First-principles data

formula  space group  case  functional  remark  result  measured
Au(100)/SiSe<sub>2</sub>(110) interface  -  -  r²SCAN+rVV10  this method failed a lab check: work of separation  work of separation W<sub>sep</sub> 0.41 J/m2  -
Ni<sub>3</sub>RuSi<sub>2</sub>  P-6m2  -  TM  doubtful: it includes the strain energy of another functional's geometry  enthalpy of formation -0.48 eV per atom  -
AlGa<sub>7</sub>Te<sub>2</sub>Se<sub>6</sub>  P3m1  -  r²SCAN+D3(BJ)  -  lattice constant a 3.836 Å; length of lattice vector c 32.55 Å; D<sub>calc</sub> 4.980 g/cc; average nearest-neighbor distance 2.474 Å; minimum first-shell distance around Te 2.600 Å; longest Te bond length in the first coordination shell 2.602 Å  -
NbMnRa<sub>2</sub>O<sub>6</sub>  I4/mmm  -  r²SCAN+U  -  m*<sub>DOS</sub> (electrons) 2.0 m0; N<sub>C</sub> (300 K) 7.1e+19 cm^-3; CB1–CB2 separation within the CBM spin channel 1.44 eV; hole effective mass 0.88 m0; valence-band density-of-states effective mass 2.2 m0; effective density of states in the valence band at 300 K 8.4e+19 cm^-3  -
Pd<sub>3</sub>Ba  R-3m  -  r²SCAN  -  per-atom electron population of the occupied Ba(5p) states 5.9; normalized first moment of the occupied Ba 5p projected density of states about E<sub>F</sub> -13.12 eV; per-atom electron population of the occupied Pd(4d) states 9.5; normalized first moment of the occupied Pd 4d projected density of states about E<sub>F</sub> -2.25 eV  -
Cu<sub>2</sub>CdGeTe<sub>4</sub>(110)/Hf<sub>2</sub>N<sub>2</sub>S(01-11) heterostructure  -  -  r²SCAN+rVV10 with HSE06 band edges  -  VBO (Cu<sub>2</sub>CdGeTe<sub>4</sub> relative to Hf<sub>2</sub>N<sub>2</sub>S) 0.48 eV; CBO (Cu<sub>2</sub>CdGeTe<sub>4</sub> relative to Hf<sub>2</sub>N<sub>2</sub>S) -0.75 eV  -
Ni<sub>5</sub>Mn  Cmmm  (010)-oriented surface, 20.9 Å thick layer  LDA  -  magnetic moment 0.89 μB per atom  -
GeO<sub>2</sub> (germanium dioxide)  I4<sub>1</sub>/amd  -  DD-PBE0  -  calculated bandgap energy 5.16 eV  GeO2 (amorphous): optical gap 5.6 eV (absorption edge, fused glass)
SbAs<sub>3</sub>Se<sub>6</sub>  P2<sub>1</sub>/m  Sb<sub>As</sub>, site 2e, (x, y, z) = (0.91, 0.25, 0.15), μ limit with the lowest defect E<sub>form</sub>  r²SCAN+rVV10 with HSE06 band edges  -  E<sub>form</sub> at the VBM (q = 0) -0.01 eV  -
HgPSeS2  P-1  -  r²SCAN+rVV10  -  electron band mass 0.48 m0  -
BaLa2Te3  Immm  -  r²SCAN+rVV10  -  enthalpy of formation -1.89 eV per atom  -
WSr<sub>2</sub>NaO<sub>6</sub>  P2<sub>1</sub>/c  -  r²SCAN  -  per-atom electron population of the occupied W(5d) states 3.0; normalized first moment of the occupied W 5d projected density of states about E<sub>F</sub> -3.88 eV; per-atom electron population of the occupied O(2p) states 5.0; normalized first moment of the occupied O 2p projected density of states about E<sub>F</sub> -1.80 eV  -
rock-salt TiN  Fm-3m  -  r²SCAN  -  NN Ti–N separation 2.12 Å  -
Ti<sub>6</sub>C<sub>5</sub>  C2/m  -  r²SCAN  -  real part of the dielectric function at 633 nm 9.2; Im(ε) at 633 nm 19  -
BiPd<sub>9</sub>Hf<sub>2</sub>  P4/mmm  -  r²SCAN  -  average Bader charge of Hf 1.85 e; average Bader charge of Pd -0.47 e; average Bader charge of Bi 0.56 e  -
Hg<sub>2</sub>CdS<sub>2</sub>Se  C2  Hg<sub>i</sub><sup>0</sup>, 24-atom supercell, referenced to the pure elements  vdW-DF-cx  doubtful: it includes the strain energy of another functional's geometry  ΔE<sub>f</sub> 1.63 eV  -